At the rSCAN level, orthorhombic Mg2AsN3 in Cmc2_1 shows a theoretical energy gap of 3.30 eV.

According to r²SCAN with HSE06 band edges, a V_Li center in rhombohedral Li4Ta3NbO12 in R3 (3a (0, 0, 0.5), allowed μ_i giving the lowest defect ΔH_f) has a defect formation energy with E_F halfway between the VBM and CBM of 0.55 eV.

According to r²SCAN, orthorhombic ScMgRh in Pnma has a R at λ = 450 nm of 52 %, a R at λ = 550 nm of 57 %, a R at λ = 633 nm of 59 % and a R at λ = 650 nm of 59 %.

According to r²SCAN+rVV10, monolayer HfSeS stacked on monolayer PtS2 has an E_bind of 14.2 meV/Å^2, an interlayer distance d of 3.32 Å and an interface dipole energy of -0.00984 eV.

At the r²SCAN+rVV10 level, orthorhombic ZrSe3 in Cmcm (remark: has imaginary modes; without LO-TO splitting) shows a top zone-centre optical mode of 301 cm⁻¹. In experiments on ZrSe3 (ZrSe3 type, P21/m), the highest zone-centre phonon is 302 cm⁻¹ (Ag mode, Se-Se pair stretch, Raman).

At the WC level, a Fe_Mn center in tetragonal RbK2Mn2F7 in I4/mmm (1 out of 4) (remark: not the ground state) shows a net magnetic moment of the simulation cell (spin only) of 19 Bohr magnetons and a maximum atom-resolved spin moment of 4.598 Bohr magnetons.

At the r²SCAN+rVV10 level, AsS in Pbcn shows a single-crystal elastic constant C44 of 5.9 GPa, a single-crystal elastic constant C55 of 36.2 GPa and a single-crystal elastic constant C66 of 13.3 GPa.

At the HSE06 level, the (F_O + F_i) complex in monoclinic InGaZnO4 in P2/m (ordered alloy) shows a double donor level (+/2+) above E_v of 0.09 eV, a double donor level (+/2+) below E_c of 2.90 eV, a donor level (0/+) above E_v of 0.48 eV and a donor ionization energy (0/+) of 2.51 eV.

At the r²SCAN level, nisbite (NiSb2) (remark: metallic, and in good metals electrons carry most of the heat) shows a Wiedemann–Franz electronic thermal conductivity at 300 K of 54 W m-1 K-1, a B/G of 1.97, a v_l of 4.51 km/s, a transverse acoustic velocity of 2.48 km/s, a mean sound speed of 2.77 km/s, a θ_Debye of 298 K and a lower limit of lattice thermal conductivity of 0.69 W m-1 K-1.

According to r²SCAN + spin-orbit coupling, electrons as charge carriers in rhombohedral AuAlS2 in R-3m has a maximum PF/τ at 300 K of 8.6 ×10¹⁰ W/(m K² s), a maximum PF/τ at 600 K of 23 ×10¹⁰ W/(m K² s) and a maximum PF/τ at 900 K of 41 ×10¹⁰ W/(m K² s).

At the G0W0@r²SCAN (with r²SCAN's spin-orbit coupling added) level, rhombohedral ordered ZnSe0.75S0.25 in R3m shows a theoretical E_g^dir (G0W0+SOC) of 2.73 eV and a lowest direct bandgap relative to the fundamental bandgap (one-shot GW with spin-orbit interaction) of 0.00 eV.

According to r²SCAN, trigonal K3RhV2O8 in P-3m1 has a formation enthalpy of -2.21 eV atom⁻¹.

At the HSE06 level, the random-alloy phase of Nb0.067Si0.933C in F-43m shows a theoretical energy gap of 0.54 eV.

According to HSE06, monoclinic Na2Mn3Cl8 in C2/m has a max. abs. magnetic moment per Mn atom (within atomic spheres) of 4.51 Bohr magnetons.

According to r²SCAN+rVV10, rhombohedral InSnSb2 in R-3m has a Bader volume averaged over In sites of 23.2 Å^3, a Bader volume averaged over Sn sites of 25.1 Å^3 and a Bader volume averaged over Sb sites of 32.0 Å^3.

According to HSEsol, orthorhombic LaMg3Sb3 in Pnma has a volume of 28.2 Å³ per atom.

According to r²SCAN+U, MgNb4VO12 in P1 has a single-crystal elastic constant C24 of 3.1 GPa, a single-crystal elastic constant C25 of 0.9 GPa, a single-crystal elastic constant C26 of 0.2 GPa, a single-crystal elastic constant C34 of 1.8 GPa, a single-crystal elastic constant C35 of -2.4 GPa and a single-crystal elastic constant C36 of -0.4 GPa.

At the r²SCAN level, RhNi3 in I4/mmm (on the lattice of CoNi3) shows a lowest optical-branch frequency at the BZ center (negative for an imaginary mode) of 219.2 cm⁻¹.

According to r²SCAN, LuPt2Cu3 in R3m has a 3d-projected electron count per Cu site in the occupied bands of 9.7 and a Cu 3d-band center vs. E_F (occupied states) of -3.08 eV.

According to r²SCAN, a neutral Ru vacancy in RuIr6Ga in P4/mmm (32-atom cell) has a mean outward relaxation of the nearest neighbours around the defect of -0.020 Å and a maximum atomic displacement in the host lattice of 0.048 Å.

According to r²SCAN, VCoIrGa in F-43m has a saturation magnetization of 0.45 T and a spin polarisation at the Fermi level of 93 %.

At the r²SCAN+rVV10 level, monoclinic C13H13BrN2O5 in P2_1 shows a NN H–N separation of 1.01 Å, a NN C–H separation of 1.08 Å, a NN O–N separation of 1.22 Å, a NN C–O separation of 1.24 Å, a NN C–N separation of 1.34 Å and a first-neighbor distance r(C–C) of 1.38 Å.

At the r²SCAN+U+rVV10 level, monoclinic CsTlVCl6 in C2 shows an absolute local spin moment on V including SOC of 1.02 Bohr magnetons and a net spin moment with SOC of 1.00 μB per formula unit.

According to HSE06, tetragonal RuPtIn2 in P4/mmm has a theoretical energy gap of 0.00 eV.